DFT results

crystal & space group & theory & r2SCAN band gap without spin-orbit coupling [eV] \\
\hline
monoclinic K$_2$PbS$_2$ & #14 & r²SCAN & 1.73 \\
orthorhombic BaGa$_2$O$_4$ & #40 & r²SCAN & 3.72 \\
RbInSnCl4 & I4mm & r²SCAN & 1.71 \\
trigonal Sn$_2$GeBr$_6$ & #164 & r²SCAN & 1.95 \\
LiAcBe2H8 & P-3 & r²SCAN & 4.17 \\
monoclinic C$_2$I$_2$F$_4$ & #14 & r²SCAN & 3.22 \\
Cs7Au5O2 & Immm & r²SCAN & 1.06 \\
Tl2CeGeS4 & P2/m & r²SCAN & 0.34 \\